formula, space group, case, theory, remark, result
VO(H₂PO₄)₂, P4/ncc, -, r²SCAN+U, -, H quadrupolar coupling magnitude 0.255 MHz; maximum hydrogen nuclear quadrupole resonance (NQR) frequency 0.196 MHz; Vzz(P) -3.96 ×10²¹ V/m²; P quadrupolar asymmetry parameter ηQ 0.50
Hf₄Ni₄Si₇, I4/mmm, -, DFT-r2SCAN, -, number of 5d electrons per hafnium atom in filled states 3.3; EF-referenced center of mass of the occupied Hf 5d partial DOS -2.92 eV; number of 3d electrons per nickel atom in filled states 8.9; EF-referenced center of mass of the occupied Ni 3d partial DOS -2.88 eV; number of 3p electrons per silicon atom in filled states 2.9; EF-referenced center of mass of the occupied Si 3p partial DOS -4.40 eV
Pt₂Sn₃, P6₃/mmc, -, DFT-r2SCAN, -, shear modulus 35.3 GPa; Young's modulus 96.4 GPa; negative ratio of transverse to axial strain 0.37; density ρ 11.5 g/cm3; modulus of hydrostatic compression 119 GPa; universal elastic anisotropy index 0.48
MgHfZr₂N, P4/mmm, -, DFT-r2SCAN, -, ΔEf -0.8 eV per atom
Pd₆SiSb₂, P6̄2m, -, DFT-r2SCAN, -, average QTAIM charge of Pd -0.29 e; average QTAIM charge of Si 0.86 e; average QTAIM charge of Sb 0.43 e
olivine-type LiMgAsO₄, -, temp. 300 K, DFT-r2SCAN, -, lattice thermal conductivity along the a axis 2.5 W/(m K); phonon thermal conductivity along b 4.0 W/(m K); κ_lat (c axis) 3.7 W/(m K)
double perovskite Ca₂NiWO₆ (101̄), -, "O termination above O, from the bulk band edges", DFT-HSE06, -, surface electron affinity χ 3.2 eV
elpasolite K₂NaScF₆, -, -, r²SCAN + spin-orbit coupling, -, spin-splitting energy ΔE (VB) 0.00 meV; VB spin-splitting coefficient α 0.00 eV Å; spin splitting of the conduction band 0.00 meV; CB spin-splitting coefficient α 0.00 eV Å
beta-silicon nitride, -, C incorporated on the N sublattice adjacent to a Si-on-N antisite, DFT-HSE06, -, spin magnetic moment in the 0 charge state 0 Bohr magnetons; spin magnetic moment in the -2 charge state 0 Bohr magnetons
Cr₄Se₃S₃, R3, temp. 300 K, DFT-r2SCAN, -, cubic force at classical thermal amplitudes (% of harmonic) 17; % of heat-carrying phonon scattering from 4ph processes 3; coherences' conductivity κC as a percentage of total lattice thermal conductivity 1
CdZnS₂, Pmn2₁, -, DFT-r2SCAN, -, bulk modulus 68 GPa
amorphous As32Ge24Te44, -, -, r²SCAN+rVV10, a learned potential made the glass; this method failed its lab check; its conductivities tend to be low, Allen-Feldman thermal conductivity at room temperature 0.140 W/(m K); α(300 K) 0.109 mm²/s
AuAlWO₆, P222, -, DFT-r2SCAN, -, volume 11 A^3/atom
potassium hexafluoroiridate(IV), P3̄m1, -, DFT-r2SCAN, -, frequency of the highest phonon mode 613 cm⁻¹; ⟨ωph⟩ 232 cm⁻¹; ΘD from the first moment of the phonon DOS 444 K; width of the largest phonon bandgap 80 cm⁻¹; zero-point energy (ZPE) 43.1 meV per atom; specific heat cv at 298 K 0.510 J/g·K
Zn₂TeS, Cm, -, G0W0 from r²SCAN (with r²SCAN's spin-orbit coupling added), -, calculated lowest direct energy gap at the G0W0 level including spin–orbit interaction 2.29 eV; calculated minimum direct gap minus fundamental gap from G0W0 with spin-orbit coupling 0.00 eV
Ag2CuTiO4, P2/m, -, Boltzmann equation in r²SCAN+U, -, κC/(κP + κC) at room temperature (r2SCAN+U phonon BTE) 5.00 %; r2SCAN+U average phonon linewidth-to-frequency ratio at room temperature 3.2 %
Ba₁₁In₆O₃, I4/mcm, -, DFT-r2SCAN, -, bulk modulus 33 GPa
monoclinic ZrO2, P21/c, Cl on O's site next to La on Zr's site, DFT-r2SCAN, the host may rearrange around Cl_O(+3); the host may rearrange around La_Zr(+1), "pair binding energy ((Cl_O-La_Zr)•••• from Cl_O••• + La_Zr•, energy released on pairing) 0.65 eV"
α-magnesium bismuthide, -, electrons, r²SCAN + spin-orbit coupling, "The undoped crystal's own electrons and holes change the coefficient by 10 μV/K or more up to 10²⁰ per cm³ at 300 K, up to 10²⁰ at 600 K and up to 10²⁰ at 900 K, and the second set's often at heavier doping and lower temperature too. Those values hang on the overlap, and on giving electrons and holes the same relaxation time. r2SCAN can close a real gap. HSE06 gives these bands no gap", max. power factor/τ (T = 300 K) 10 ×10¹⁰ W/(m K² s); max. power factor/τ (T = 600 K) 37 ×10¹⁰ W/(m K² s); max. power factor/τ (T = 900 K) 68 ×10¹⁰ W/(m K² s)
In4SnBr6, P4/mnc, -, r²SCAN+rVV10, -, Vzz(In) -1.30 ×10²¹ V/m²; In quadrupolar asymmetry parameter ηQ 0.99; In quadrupolar coupling magnitude 24.3 MHz; maximum indium nuclear quadrupole resonance (NQR) frequency 3.71 MHz; Vzz(Sn) -4.04 ×10²¹ V/m²; Sn quadrupolar asymmetry parameter ηQ 0.00
Co(0001)–1L-phosphorene interface, -, -, r²SCAN+rVV10, the sheet didn't stay whole, energy per unit area to separate the interface into unrelaxed slabs 3.440 J m-2; interface distance d 1.817 Å; contact work function 5.057 eV; ΔE_vac on adding the sheet -0.464 eV
Cd₃HgSe₄, Amm2, -, DFT-HSE06, -, volume 29 A^3/atom
CrMnFeAl₃Si₃, C2/m, -, DFT-HSE06, -, calculated electronic band gap 1.5 eV
Cd(H₂PO₃)₂·H₂O, P1̄, -, r²SCAN+rVV10, -, DOS effective mass m*_DOS (holes) 6.3 m_e; hole effective density of states (Nv) at room temperature 4e+20 cm^-3; E(VB) − E(VB−1) 0.02 eV